Computed values

GaSr2GeN (P21/m); HSE06 with spin–orbit coupling; intrinsic S at T = 300 K (DOS scattering model) 755 uV/K; intrinsic S at T = 600 K (DOS scattering model) 391 uV/K; intrinsic S at T = 900 K (DOS scattering model) 277 uV/K
Sn2Ba (P-3m1); HSE06 with spin–orbit coupling; intrinsic S at T = 300 K (DOS scattering model) 88 uV/K; intrinsic S at T = 600 K (DOS scattering model) 78 uV/K; intrinsic S at T = 900 K (DOS scattering model) 66 uV/K
In3AlN4 (Cm); r2SCAN with spin–orbit coupling (remark: The undoped crystal's own electrons and holes change the coefficient by 10 μV/K or more up to 10¹⁹ per cm³ at 900 K, and the second set's often at heavier doping and lower temperature too. Those values, of which some even have their sign reversed, hang on the gap, and on giving electrons and holes the same relaxation time. r2SCAN usually makes a gap too narrow. HSE06 gives these bands a gap of 1.42 eV); intrinsic S at T = 600 K (DOS scattering model) -584 uV/K; intrinsic S at T = 900 K (DOS scattering model) -370 uV/K
cotunnite-type ThS2; r2SCAN with spin–orbit coupling; intrinsic S at T = 900 K (DOS scattering model) -296 uV/K
AgBO2 (I-42d); r2SCAN with spin–orbit coupling; intrinsic S at T = 900 K (DOS scattering model) -894 uV/K
Ca5As3F (I4/mcm); r2SCAN with spin–orbit coupling; intrinsic S at T = 600 K (DOS scattering model) 658 uV/K; intrinsic S at T = 900 K (DOS scattering model) 410 uV/K
Ir2TaScSb2 (Pmn21); r2SCAN with spin–orbit coupling (remark: The undoped crystal's own electrons and holes change the coefficient by 10 μV/K or more up to 10¹⁹ per cm³ at 900 K, and the second set's often at heavier doping and lower temperature too. Those values hang on the gap, and on giving electrons and holes the same relaxation time. HSE06 gives these bands a gap of 1.12 eV); intrinsic S at T = 600 K (DOS scattering model) -231 uV/K; intrinsic S at T = 900 K (DOS scattering model) -141 uV/K
Ba3Sn2 (P43212); HSE06 with spin–orbit coupling; intrinsic S at T = 600 K (DOS scattering model) -427 uV/K; intrinsic S at T = 900 K (DOS scattering model) -268 uV/K
ordered GeSe0.75S0.25 (Pmn21); r2SCAN with spin–orbit coupling (remark: The undoped crystal's own electrons and holes change the coefficient by 10 μV/K or more up to 10¹⁸ per cm³ at 900 K, and the second set's often at heavier doping and lower temperature too. Those values hang on the gap, and on giving electrons and holes the same relaxation time. r2SCAN usually makes a gap too narrow. HSE06 gives these bands a gap of 1.11 eV); intrinsic S at T = 600 K (DOS scattering model) -57 uV/K; intrinsic S at T = 900 K (DOS scattering model) 9 uV/K
ScSbS3 (P21/m); HSE06 with spin–orbit coupling; intrinsic S at T = 600 K (DOS scattering model) 531 uV/K; intrinsic S at T = 900 K (DOS scattering model) 334 uV/K
ZnCd2Te3 (Cc); r2SCAN with spin–orbit coupling; intrinsic S at T = 600 K (DOS scattering model) -934 uV/K; intrinsic S at T = 900 K (DOS scattering model) -621 uV/K
ThPSe (P4/nmm); r2SCAN with spin–orbit coupling (remark: The undoped crystal's own electrons and holes change the coefficient by 10 μV/K or more up to 10²¹ per cm³ at 300 K, up to 10²¹ at 600 K and up to 10²¹ at 900 K, and the second set's often at heavier doping and lower temperature too. Those values hang on the overlap, and on giving electrons and holes the same relaxation time. r2SCAN can close a real gap); intrinsic S at T = 600 K (DOS scattering model) 7 uV/K; intrinsic S at T = 900 K (DOS scattering model) 14 uV/K
Heusler InAg2Li; r2SCAN with spin–orbit coupling (remark: The undoped crystal's own electrons and holes change the coefficient by 10 μV/K or more up to 10²¹ per cm³ at 300 K, up to 10²¹ at 600 K and up to 10²¹ at 900 K, and the second set's often at heavier doping and lower temperature too. Those values hang on the overlap, and on giving electrons and holes the same relaxation time. r2SCAN can close a real gap); intrinsic S at T = 300 K (DOS scattering model) -1 uV/K; intrinsic S at T = 600 K (DOS scattering model) -3 uV/K; intrinsic S at T = 900 K (DOS scattering model) -4 uV/K
BeCu2SiTe4 (I-42m); r2SCAN with spin–orbit coupling (remark: The undoped crystal's own electrons and holes change the coefficient by 10 μV/K or more up to 10¹⁸ per cm³ at 300 K, up to 10¹⁹ at 600 K and up to 10²⁰ at 900 K, and the second set's often at heavier doping and lower temperature too. Those values, of which some even have their sign reversed, hang on the gap, and on giving electrons and holes the same relaxation time. r2SCAN usually makes a gap too narrow. HSE06 gives these bands a gap of 0.64 eV); intrinsic S at T = 300 K (DOS scattering model) 106 uV/K; intrinsic S at T = 600 K (DOS scattering model) -13 uV/K; intrinsic S at T = 900 K (DOS scattering model) -23 uV/K
CaPo (Fm-3m); r2SCAN with spin–orbit coupling (remark: The undoped crystal's own electrons and holes change the coefficient by 10 μV/K or more up to 10¹⁸ per cm³ at 900 K, and the second set's often at heavier doping and lower temperature too. Those values hang on the gap, and on giving electrons and holes the same relaxation time. r2SCAN usually makes a gap too narrow. HSE06 gives these bands a gap of 1.21 eV); intrinsic S at T = 600 K (DOS scattering model) 396 uV/K; intrinsic S at T = 900 K (DOS scattering model) 254 uV/K
Sn5Bi2S8 (P-3m1); HSE06 with spin–orbit coupling; intrinsic S at T = 300 K (DOS scattering model) 57 uV/K; intrinsic S at T = 600 K (DOS scattering model) 21 uV/K
Ca2MgSbN (P4/mmm); r2SCAN with spin–orbit coupling (remark: The undoped crystal's own electrons and holes change the coefficient by 10 μV/K or more up to 10¹⁹ per cm³ at 300 K, up to 10¹⁹ at 600 K and up to 10²⁰ at 900 K, and the second set's often at heavier doping and lower temperature too. Those values hang on the gap, and on giving electrons and holes the same relaxation time. r2SCAN usually makes a gap too narrow. HSE06 gives these bands a gap of 0.05 eV); intrinsic S at T = 300 K (DOS scattering model) -32 uV/K; intrinsic S at T = 600 K (DOS scattering model) -7 uV/K; intrinsic S at T = 900 K (DOS scattering model) -10 uV/K
SrSi7P10 (P1); r2SCAN with spin–orbit coupling (remark: The undoped crystal's own electrons and holes change the coefficient by 10 μV/K or more up to 10¹⁹ per cm³ at 900 K, and the second set's often at heavier doping and lower temperature too. Those values hang on the gap, and on giving electrons and holes the same relaxation time. r2SCAN usually makes a gap too narrow. HSE06 gives these bands a gap of 1.36 eV); intrinsic S at T = 600 K (DOS scattering model) -810 uV/K; intrinsic S at T = 900 K (DOS scattering model) -554 uV/K
ZnCuAgGeTe4 (I-4); r2SCAN with spin–orbit coupling (remark: The undoped crystal's own electrons and holes change the coefficient by 10 μV/K or more up to 10²⁰ per cm³ at 300 K, up to 10²⁰ at 600 K and up to 10²⁰ at 900 K, and the second set's often at heavier doping and lower temperature too. Those values, of which some even have their sign reversed, hang on the overlap, and on giving electrons and holes the same relaxation time. r2SCAN can close a real gap. HSE06 gives these bands a gap of 0.19 eV); intrinsic S at T = 300 K (DOS scattering model) -26 uV/K; intrinsic S at T = 600 K (DOS scattering model) -32 uV/K; intrinsic S at T = 900 K (DOS scattering model) -25 uV/K
ordered Hg0.5Zn0.5Se (Pmn21); r2SCAN with spin–orbit coupling (remark: The undoped crystal's own electrons and holes change the coefficient by 10 μV/K or more up to 10¹⁹ per cm³ at 600 K and up to 10¹⁹ at 900 K, and the second set's often at heavier doping and lower temperature too. Those values, of which some even have their sign reversed, hang on the gap, and on giving electrons and holes the same relaxation time. r2SCAN usually makes a gap too narrow); intrinsic S at T = 300 K (DOS scattering model) -504 uV/K; intrinsic S at T = 600 K (DOS scattering model) -233 uV/K; intrinsic S at T = 900 K (DOS scattering model) -152 uV/K
In2Ag2Te3Se (C2); r2SCAN with spin–orbit coupling (remark: The undoped crystal's own electrons and holes change the coefficient by 10 μV/K or more up to 10¹⁸ per cm³ at 600 K and up to 10¹⁹ at 900 K, and the second set's often at heavier doping and lower temperature too. Those values, of which some even have their sign reversed, hang on the gap, and on giving electrons and holes the same relaxation time. r2SCAN usually makes a gap too narrow. HSE06 gives these bands a gap of 0.79 eV); intrinsic S at T = 300 K (DOS scattering model) -650 uV/K; intrinsic S at T = 600 K (DOS scattering model) -317 uV/K; intrinsic S at T = 900 K (DOS scattering model) -206 uV/K
TlAuLi2 (F-43m); r2SCAN with spin–orbit coupling (remark: The undoped crystal's own electrons and holes change the coefficient by 10 μV/K or more up to 10²¹ per cm³ at 300 K, up to 10²¹ at 600 K and up to 10²¹ at 900 K, and the second set's often at heavier doping and lower temperature too. Those values, of which some even have their sign reversed, hang on the overlap, and on giving electrons and holes the same relaxation time. r2SCAN can close a real gap. HSE06 gives these bands no gap); intrinsic S at T = 300 K (DOS scattering model) -2 uV/K; intrinsic S at T = 600 K (DOS scattering model) -4 uV/K; intrinsic S at T = 900 K (DOS scattering model) -7 uV/K
AuBiSeS (R3m); HSE06 with spin–orbit coupling; intrinsic S at T = 600 K (DOS scattering model) -573 uV/K; intrinsic S at T = 900 K (DOS scattering model) -376 uV/K